Simulation summary

At the r2SCAN level, intermetallic Ag6ZnAl5 (C2/m) shows a L* of 87, an a* coordinate in CIELAB color space of 0.00, a color parameter b* of -2 and a CIELAB chroma C* of 2.
According to r2SCAN, intermetallic LaSc2In2 (P4/mbm) has a L* of 77, an a* coordinate in CIELAB color space of 4, a color parameter b* of 1 and a CIELAB chroma C* of 4.
At the r2SCAN level, the zirconium nickel arsenide Zr3Ni7As4 (C2/m) shows a L* of 76, an a* coordinate in CIELAB color space of 1, a color parameter b* of 1 and a CIELAB chroma C* of 2.
According to r2SCAN, intermetallic TiIr2 (C2/m) has a L* of 82, an a* coordinate in CIELAB color space of -1, a color parameter b* of -2 and a CIELAB chroma C* of 2.
At the r²SCAN+rVV10 level, the calcium tin phosphide CaSnP (P4/nmm) shows a L* of 70, an a* coordinate in CIELAB color space of -3, a color parameter b* of 5 and a CIELAB chroma C* of 6.
At the r2SCAN level, intermetallic La2PtGa3 (Fmmm) shows a L* of 71, an a* coordinate in CIELAB color space of 1, a color parameter b* of 2 and a CIELAB chroma C* of 3.
According to r2SCAN, intermetallic NiCu3 (Imm2) has a L* of 84, an a* coordinate in CIELAB color space of 0.00, a color parameter b* of 4 and a CIELAB chroma C* of 4.
According to r2SCAN, intermetallic LaTi2Ir2 (I4/mmm) has a L* of 76, an a* coordinate in CIELAB color space of 1, a color parameter b* of 10 and a CIELAB chroma C* of 10.
At the r2SCAN level, intermetallic YRu2Ga2 (I4/mmm) shows a L* of 81, an a* coordinate in CIELAB color space of -1, a color parameter b* of 2 and a CIELAB chroma C* of 2.
According to r2SCAN, 6H-BaO3Ru (P63/mmc) has a L* of 46, an a* coordinate in CIELAB color space of -7, a color parameter b* of -6 and a CIELAB chroma C* of 10.
According to r²SCAN+rVV10, the barium copper gold phosphide Ba2CuAuP2 (P-6m2) has a L* of 71, an a* coordinate in CIELAB color space of -2, a color parameter b* of 7 and a CIELAB chroma C* of 7.
At the r2SCAN level, NiCu6Ga (I4/mmm) shows a L* of 85, an a* coordinate in CIELAB color space of -1, a color parameter b* of 7 and a CIELAB chroma C* of 7.